Simulation summary

GFN1-xTB (tight binding) run on SiGe in Imm2, No. 44 finished: mean atomic volume = 24.3 Å^3/atom